First-principles data

| Compound | Symmetry | Method | Remark | Result |
|---|---|---|---|---|
| La3Mg7Rh4 | C2/m | DFT (r2SCAN) | - | volume of the conventional unit cell 607.3 Å³; number of formula units Z 2; volume per atom 21.69 Å³ |
| Ag6InSb | I4/mmm | DFT-PBEsol | - | cell volume (Z = 2) 296.4 Å³; volume per atom 18.53 Å³ |
| Pt3CuB | C2/m | DFT (r2SCAN) | - | cell volume (Z = 4) 276.8 Å³ |
| Ti4Ta2Au3C3 | C2/c | DFT (r2SCAN) | - | conventional cell volume 678.7 Å³; number of formula units Z 4; volume per atom 14.14 Å³ |
| Sr3Sc2O6 | I4/mmm | DFT (r2SCAN) | - | volume of the conventional unit cell 330.2 Å³; number of atoms in the cell 22 |
| ScZrGa2 | I4_1md | DFT-PBE | - | conventional cell volume (Z = 4) 315.8 Å³ |
| Na2MoBr6 | R-3 | r2SCAN+U+rVV10 | - | conventional cell volume (hexagonal axes) 774.1 Å³; number of atoms in the cell 27 |
| LaIn2 | P6/mmm | DFT (r2SCAN) | - | volume of the conventional unit cell (3 atoms) 84.93 Å³ |
| Hf3MoMn8 | P1 | DFT (r2SCAN) | - | volume of the conventional unit cell (Z = 1) 182.8 Å³ |
| tetragonal CeC2 | I4/mmm | PBE+D3 | - | conventional cell volume 87.24 Å³; number of formula units Z 2 |
| K2Ag2CuPdS4 | Cm | DFT (r2SCAN) | doubtful: the cell's symmetry or starting geometry may have kept it from a lower structure | unit cell volume 411.1 Å³; number of atoms in the cell 20 |
| ordered GaSb0.5As0.5 | Pmn2_1 | DFT-PBEsol | - | unit cell volume (8 atoms) 201.7 Å³ |
| Cu4I3Cl | P-43m | DFT-PBEsol | - | conventional cell volume 192.9 Å³; number of formula units Z 1; volume per atom 24.12 Å³ |
| ZrNi2Cu3 | P6/mmm | DFT (LDA) | - | unit cell volume 74.56 Å³; number of atoms in the cell 6; volume per atom 12.43 Å³ |
| ScZr4TiSn4 | P4/m | PET-OMat-S (machine-learned potential) | - | conventional cell volume (Z = 1) 226.3 Å³; volume per atom 22.63 Å³ |
| SnGe3O4 | Pm | DFT (LDA) | - | cell volume V 121.8 Å³; number of formula units Z 1; volume per atom 15.23 Å³ |